Calculated properties

La4Pt2O (space group I4/mmm, #139) was studied in DFT (r2SCAN), where its volume equals 25.9 Å³ per atom.
FeNiIrZn (space group I-4m2) was studied in DFT (r2SCAN), where its permittivity at 633 nm (ε1) equals 4.4 and its permittivity at 633 nm (ε2) equals 28.
C11H8FNO (space group P-1, #2) was studied in r2SCAN+rVV10, where its energy above hull equals 262 meV/atom, its cohesive energy equals 5.27 eV/atom and its density equals 1.53 g/cm³.
Within r2SCAN+U shifted to the HSE06 gap, WO2F (space group Pc, #7) is found to have a computed onset above band gap of 0.28 eV, an onset of direct absorption at 10 per μm of 0.67 eV, a direct absorption at 589 nm of 17 per μm and an efficiency of an ideal solar cell 0.5 μm thick by direct absorption of 4.1 %.
Within r2SCAN+U, NiGeO3 (space group R-3, #148) is found to have a mean linear thermal expansion at 300 K in the full quasi-harmonic approximation by r2SCAN+U of 7.5 10⁻⁶/K and a share of the positive part of the expansion at 300 K that modes with a negative Grüneisen parameter cancel, by r2SCAN+U of 0.00 %.
ScLa2 (space group C2/c, #15) was studied in DFT (PBEsol), where its mean distance from the Sc site to its 12 nearest neighbours equals 3.508 Å.
Within DFT (r2SCAN), Hf4NiC2 (space group Cmcm, #63) is found to have a states at the Fermi level of 0.40 per eV per atom.
GaCrTiO6 (space group P4_2nm, #102) was studied in r2SCAN+U, where its electrons per atom (filled shells, Ga 4s) equals 0.5, its band centre from the valence band top (filled shells, Ga 4s) equals -6.55 eV, its electrons per atom (filled shells, Ga 4p) equals 0.7, its band centre from the valence band top (filled shells, Ga 4p) equals -4.68 eV, its electrons per atom (filled shells, Cr 3d) equals 3.9 and its band centre from the valence band top (filled shells, Cr 3d) equals -4.00 eV.